Computed values

- hexagonal NbWSe4 [P-6m2, #187]: r2SCAN+rVV10 magnetization M 0.00 μB per atom
- hexagonal YCo4Si [P-6m2, #187]: r2SCAN meta-GGA bulk elastic modulus 148 GPa
- trigonal LiFeO6Cl [P312, #149]: HSE06 hybrid DFT formation energy from the elements -0.31 eV atom⁻¹
- orthorhombic Y7GaS5 [Cmcm, #63]: r2SCAN meta-GGA ρ × λ (worst axis) 34.8 ×10⁻¹⁶ Ω m²
- monoclinic RbLiZnS2 [C2/c, #15]: r2SCAN meta-GGA εs 8.8
- amorphous SiO2/largely crystalline HfO2 with an oxide layer of 75% Mo and 25% Sc: r2SCAN meta-GGA (remark: a learned potential made the glass) change in threshold voltage -0.142 V, increase in stack thickness 3.922 angstrom, formation energy per cation from the crystalline oxide -0.097 eV
- tetragonal Gd3Ni2Si2N3 [I4/mmm, #139]: r2SCAN meta-GGA shear modulus 91 GPa, Young's modulus E 231 GPa
- orthorhombic ZnHg3SSe2Te [Pmm2, #25]: DFT (PBEsol) Voigt–Reuss–Hill shear modulus 16.62 GPa, Hill Young's modulus EH 45.06 GPa, highest Γ-point phonon frequency of the simulation cell 248.4 cm^-1, mixing energy relative to Hg4SSe2Te and Zn4SSe2Te in the Pmm2 structure 6.839 meV atom⁻¹, Poisson's ratio (Voigt–Reuss–Hill average) 0.356, polycrystalline longitudinal sound velocity 3.150 km s⁻¹